DyAuPd4 (space group F-43m)
functional: HSE06
volume of the conventional unit cell (Z = 4): 424.3 Å³

NbMnRuGa (space group F4̄3m, No. 216)
functional: PBEsol
unit cell volume (16 atoms): 219.9 Å³